DFT results

At the DFT-r2SCAN level, CuMnScSe$_{3}$ [P2$_{1}$/m, monoclinic] shows a cell volume of 241.8 Å³ and a number of atoms in the cell of 12.
According to MACE-MPA-0 (machine-learned potential), Pb$_{2}$Si$_{3}$C$_{3}$Sn$_{2}$ [R3m, rhombohedral] has a cell volume (hexagonal axes, 30 atoms) of 618.0 Å³.